Compound  Space group  Functional  Reflectance at 450 nm [%]  Reflectance at 550 nm [%]  Reflectance at 633 nm [%]  Reflectance at 650 nm [%]
N1 V1 W1  P4/nmm, No. 129  DFT-r2SCAN  55  53  52  51
C2 Ti1 Zr1  R3̄m, No. 166  DFT-r2SCAN  42  44  46  47
Ge1 Ir2 Zn1  P4/mmm, No. 123  DFT-r2SCAN  50  51  51  52
Ga3 S1 Zr5  P6₃/mcm, No. 193  DFT-r2SCAN  45  49  51  51
Sc3CoAl3Si2  P-62m  DFT-r2SCAN  53  49  52  52
Ga1 Ir1 Sr1  P4/nmm, No. 129  DFT-r2SCAN  37  50  54  55
Au1 Pd1 Sc1  Cmcm, No. 63  DFT-r2SCAN  45  39  47  50
Hf1 Sr1 Zn4  P6/mmm, No. 191  DFT-r2SCAN  54  51  51  51
Ca3 Ga3 Pt2  Cmcm, No. 63  DFT-r2SCAN  47  49  52  53
YNi5Al7  Imm2  DFT-r2SCAN  49  47  51  52
Fe2 Ga1 Nb1  P4/mmm, No. 123  DFT-r2SCAN  56  60  59  60
Al4 Pd3 Sr2 Zn1  P4̄m2, No. 115  DFT-r2SCAN  64  72  71  71
Fe1 Rh2 Sn1  I4/mmm, No. 139  DFT-r2SCAN  58  58  52  52
Pt9 Sn2 Zn1  P4/mmm, No. 123  DFT-r2SCAN  60  67  64  63
CaPd12Sn3  P4/mmm  DFT-r2SCAN  58  65  64  64
Nd1 Pt1  Cmcm, No. 63  DFT-r2SCAN  51  46  41  40
Ba1 In3 Sn1  Imm2, No. 44  DFT-r2SCAN  64  61  60  59
Pt1 Rh1 Si2 Y1  P4/nmm, No. 129  DFT-r2SCAN  45  46  51  51
Au1 Ga3 Sn4 Sr2  P4̄m2, No. 115  DFT-r2SCAN  59  63  59  59
Au2 Se1  P4/nmm, No. 129  r2SCAN+rVV10  40  35  35  35
Sn4SbTe2S  P2/m  r2SCAN+rVV10  71  71  70  70
CaNi2RhGa4  R-3m  DFT-r2SCAN  43  51  56  58
Ba1 Bi3 Pt1  Pmn2₁, No. 31  r2SCAN+rVV10  51  51  51  51
BaSrPdSi3  Fmmm  DFT-r2SCAN  34  33  37  38
Ag3 Pd2  P4/mmm, No. 123  DFT-r2SCAN  54  60  63  63
Au3 Mg2 Zn4  C2/m, No. 12  DFT-r2SCAN  71  75  75  75
Hf1 Mg2 Pd8  C2/m, No. 12  DFT-r2SCAN  56  56  57  57
Ge1 Mn2 V1  Fm3̄m, No. 225  DFT-r2SCAN  50  53  56  56
B1 Nb1 Pd1  Cmcm, No. 63  DFT-r2SCAN  54  58  56  56
B7 Fe1 Ta3  Cmcm, No. 63  DFT-r2SCAN  54  60  62  63
Ga1 Ir4 Si3 Sr2  P4̄m2, No. 115  DFT-r2SCAN  49  50  56  56
B2 Ru2 Y1  I4/mmm, No. 139  DFT-r2SCAN  37  41  38  38